monoclinic NiPdZn4 intermetallic (C2/m) was studied in r2SCAN, where its nickel 3d density of states at the Fermi energy per eV per nickel atom equals 0.48, its palladium 4d density of states at the Fermi energy per eV per palladium atom equals 0.16 and its zinc 3d density of states at the Fermi energy per eV per zinc atom equals 0.007. orthorhombic Cu3Ga intermetallic (Imm2) was studied in r2SCAN, where its copper 3d density of states at the Fermi energy per eV per copper atom equals 0.094, its gallium 4s density of states at the Fermi energy per eV per gallium atom equals 0.076 and its gallium 4p density of states at the Fermi energy per eV per gallium atom equals 0.36. tetragonal hafnium titanium aluminum nitride Hf2TiAlN (P4/mmm) was studied in r2SCAN, where its hafnium 5d density of states at the Fermi energy per eV per hafnium atom equals 0.45, its titanium 3d density of states at the Fermi energy per eV per titanium atom equals 0.25, its aluminum 3p density of states at the Fermi energy per eV per aluminum atom equals 0.080 and its nitrogen 2p density of states at the Fermi energy per eV per nitrogen atom equals 0.051. Within r2SCAN, hexagonal indium tantalum sulfide InTa3S6 (P63/mcm) is found to have an indium 5s density of states at the Fermi energy per eV per indium atom of 0.069, an indium 5p density of states at the Fermi energy per eV per indium atom of 0.058, a tantalum 5d density of states at the Fermi energy per eV per tantalum atom of 1.05 and a sulfur 3p density of states at the Fermi energy per eV per sulfur atom of 0.13. Within r2SCAN, orthorhombic Ti6TaRh5 intermetallic (Immm) is found to have a titanium 3d density of states at the Fermi energy per eV per titanium atom of 0.72, a tantalum 5d density of states at the Fermi energy per eV per tantalum atom of 0.33 and a rhodium 4d density of states at the Fermi energy per eV per rhodium atom of 0.50. hexagonal francium gadolinium fluoride Fr2GdF6 (P-62m) was studied in r2SCAN, where its gadolinium 5d density of states at the Fermi energy per eV per gadolinium atom equals 0.007, its gadolinium 4f density of states at the Fermi energy per eV per gadolinium atom equals 0.033 and its fluorine 2p density of states at the Fermi energy per eV per fluorine atom equals 1.50. tetragonal Ba4Ca3 intermetallic (I4/mmm) was studied in r2SCAN, where its barium 5d density of states at the Fermi energy per eV per barium atom equals 0.79 and its calcium 3d density of states at the Fermi energy per eV per calcium atom equals 0.30. orthorhombic Ba2Sb2As (Immm) was studied in r2SCAN+rVV10, where its barium 5d density of states at the Fermi energy per eV per barium atom equals 0.21, its antimony 5s density of states at the Fermi energy per eV per antimony atom equals 0.038, its antimony 5p density of states at the Fermi energy per eV per antimony atom equals 0.52, its arsenic 4s density of states at the Fermi energy per eV per arsenic atom equals 0.037 and its arsenic 4p density of states at the Fermi energy per eV per arsenic atom equals 0.37. tetragonal Mn5B2P (I4/mcm) was studied in r2SCAN, where its manganese 3d density of states at the Fermi energy per eV per manganese atom equals 0.77, its boron 2p density of states at the Fermi energy per eV per boron atom equals 0.094 and its phosphorus 3p density of states at the Fermi energy per eV per phosphorus atom equals 0.26. WTe2 (Pmn21) was studied in r2SCAN+rVV10, where its tungsten 5d density of states at the Fermi energy per eV per tungsten atom equals 0.16, its tellurium 5s density of states at the Fermi energy per eV per tellurium atom equals 0.001 and its tellurium 5p density of states at the Fermi energy per eV per tellurium atom equals 0.11. monoclinic chromium titanium nitride CrTi5N6 (C2/m) was studied in r2SCAN, where its chromium 3d density of states at the Fermi energy per eV per chromium atom equals 0.26, its titanium 3d density of states at the Fermi energy per eV per titanium atom equals 0.60 and its nitrogen 2p density of states at the Fermi energy per eV per nitrogen atom equals 0.083. Within r2SCAN, monoclinic palladium germanide Pd5Ge (C2/m) is found to have a palladium 4d density of states at the Fermi energy per eV per palladium atom of 0.49, a germanium 4s density of states at the Fermi energy per eV per germanium atom of 0.14 and a germanium 4p density of states at the Fermi energy per eV per germanium atom of 0.28. Ca8Au2Zn (Cm) was studied in r2SCAN, where its calcium 3d density of states at the Fermi energy per eV per calcium atom equals 0.56, its gold 5d density of states at the Fermi energy per eV per gold atom equals 0.032 and its zinc 3d density of states at the Fermi energy per eV per zinc atom equals 0.003. cubic ScPdAuZn intermetallic (F-43m) was studied in r2SCAN, where its scandium 3d density of states at the Fermi energy per eV per scandium atom equals 0.78, its palladium 4d density of states at the Fermi energy per eV per palladium atom equals 0.18, its gold 5d density of states at the Fermi energy per eV per gold atom equals 0.076 and its zinc 3d density of states at the Fermi energy per eV per zinc atom equals 0.006. Within r2SCAN, monoclinic lithium bismuth oxide Li6Bi2O7 (P21/c) is found to have a bismuth 6s density of states at the Fermi energy per eV per bismuth atom of 0.045, a bismuth 6p density of states at the Fermi energy per eV per bismuth atom of 0.007 and an oxygen 2p density of states at the Fermi energy per eV per oxygen atom of 0.032. tetragonal yttrium chromium platinum germanide Y2CrPt3Ge4 (P-4m2) was studied in r2SCAN, where its yttrium 4d density of states at the Fermi energy per eV per yttrium atom equals 0.44, its chromium 3d density of states at the Fermi energy per eV per chromium atom equals 0.42, its platinum 5d density of states at the Fermi energy per eV per platinum atom equals 0.18, its germanium 4s density of states at the Fermi energy per eV per germanium atom equals 0.045 and its germanium 4p density of states at the Fermi energy per eV per germanium atom equals 0.23. monoclinic La6SbP2Te3 (C2/m) was studied in r2SCAN+rVV10, where its lanthanum 5d density of states at the Fermi energy per eV per lanthanum atom equals 0.60, its lanthanum 4f density of states at the Fermi energy per eV per lanthanum atom equals 0.081, its antimony 5s density of states at the Fermi energy per eV per antimony atom equals 0.002, its antimony 5p density of states at the Fermi energy per eV per antimony atom equals 0.083, its phosphorus 3p density of states at the Fermi energy per eV per phosphorus atom equals 0.041 and its tellurium 5s density of states at the Fermi energy per eV per tellurium atom equals 0.002. orthorhombic V2Mn3Ga3 intermetallic (Immm) was studied in r2SCAN, where its vanadium 3d density of states at the Fermi energy per eV per vanadium atom equals 0.35, its manganese 3d density of states at the Fermi energy per eV per manganese atom equals 0.38, its gallium 4s density of states at the Fermi energy per eV per gallium atom equals 0.020 and its gallium 4p density of states at the Fermi energy per eV per gallium atom equals 0.14. tetragonal FePt5Ag2 intermetallic (I4/mmm) was studied in r2SCAN, where its iron 3d density of states at the Fermi energy per eV per iron atom equals 0.50, its platinum 5d density of states at the Fermi energy per eV per platinum atom equals 0.51 and its silver 4d density of states at the Fermi energy per eV per silver atom equals 0.069. NdFeSi2 (Cmcm) was studied in r2SCAN, where its neodymium 5d density of states at the Fermi energy per eV per neodymium atom equals 0.35, its iron 3d density of states at the Fermi energy per eV per iron atom equals 0.77 and its silicon 3p density of states at the Fermi energy per eV per silicon atom equals 0.12. Zr2Co3Zn (R-3m) was studied in r2SCAN, where its zirconium 4d density of states at the Fermi energy per eV per zirconium atom equals 1.29, its cobalt 3d density of states at the Fermi energy per eV per cobalt atom equals 0.87 and its zinc 3d density of states at the Fermi energy per eV per zinc atom equals 0.028. Within r2SCAN, CaNi6Ga6 (Immm) is found to have a calcium 3d density of states at the Fermi energy per eV per calcium atom of 0.28, a nickel 3d density of states at the Fermi energy per eV per nickel atom of 0.62, a gallium 4s density of states at the Fermi energy per eV per gallium atom of 0.042 and a gallium 4p density of states at the Fermi energy per eV per gallium atom of 0.35. Within r2SCAN, orthorhombic Ca2Zn3 intermetallic (Cmcm) is found to have a calcium 3d density of states at the Fermi energy per eV per calcium atom of 0.74 and a zinc 3d density of states at the Fermi energy per eV per zinc atom of 0.006. rhombohedral calcium yttrium indium oxide CaYIn4O8 (R3m) was studied in r2SCAN, where its calcium 3d density of states at the Fermi energy per eV per calcium atom equals 0.021, its yttrium 4d density of states at the Fermi energy per eV per yttrium atom equals 0.014, its indium 5s density of states at the Fermi energy per eV per indium atom equals 0.14, its indium 5p density of states at the Fermi energy per eV per indium atom equals 0.051 and its oxygen 2p density of states at the Fermi energy per eV per oxygen atom equals 0.056.